Calculated properties

alpha-Sr2VO4, (0 0 1) face
functional: DFT-r2SCAN
r2SCAN-calculated adsorption energy E_ads for HCOO: -2.56 eV